{"compound": "a-Hf0.1818Si0.1818N0.1818O0.4545", "system": "holes trapped by the film itself, avg. over sites", "method": "r2SCAN", "remark": "the same calculation in HSE06 failed its lab check in oxides; a learned potential made the glass", "ε(+2/+1) − Ev [eV]": -0.08, "ε(+1/0) − Ev [eV]": 0.18, "ε(+2/0) − Ev [eV]": 0.05}
{"compound": "orthorhombic Mg2Be3S4Se", "space_group": "Imm2, orthorhombic", "method": "PBEsol", "V/N [Å3/atom]": 17.8}